* BeMnO<sub>2</sub> (Pna2<sub>1</sub>, no. 33): r²SCAN+U net magnetic moment 0.0 μB per atom